Simulation summary

FeCo₂Sn₃ (space group Pmma) by r2SCAN meta-GGA => highest mode slope 4.9 cm-1/GPa, highest mode Gruneisen parameter 1.85, least Gruneisen parameter of modes from 50 cm-1 0.0, bulk modulus 102 GPa
4Hb-TaS₂ (space group P6₃/mmc) by r2SCAN+rVV10 => highest mode slope 4.0 cm-1/GPa, highest mode Gruneisen parameter 0.39, least Gruneisen parameter of modes from 50 cm-1 0.22, bulk modulus 38 GPa
NaGdO₂ (space group I4₁/amd) by r2SCAN meta-GGA => highest mode slope 2.5 cm-1/GPa, highest mode Gruneisen parameter 0.55, bulk modulus 89 GPa
cubic Laves phase TiCo₂ by r2SCAN meta-GGA => highest mode slope 4.1 cm-1/GPa, highest mode Gruneisen parameter 1.99, least Gruneisen parameter of modes from 50 cm-1 0.0, bulk modulus 180 GPa